Simulation summary

| Formula | Symmetry | Theory | Remark | Total magnetic moment [μB per formula unit] |
|---|---|---|---|---|
| InGaN$_2$ | C2 | r²SCAN | - | 0.00 |
| TaW2ReS8 | P-6m2 | PBE | another spin order may be lower | 0.56 |
| Rh$_2$AuZn$_2$ | Pmma | r²SCAN | - | 0.00 |
| Mn$_2$Fe$_5$Pd | Imm2 | HSE06 | not the ground state; doubtful: the run may have ended in a false, metastable or unconverged electronic or spin state | 15.15 |
| Cd$_2$SiS$_4$ | I$\bar{4}$ | HSE06 | - | 0.00 |
| Mn3Sn | P63/mmc | PBEsol | other calculations of this phase find no net moment | 5.00 |
| VNbO$_4$ | P$\bar{4}$m2 | WC | another spin order may be lower | 1.98 |
| TiBrCl | Imma | PBE | another spin order may be lower | 2.00 |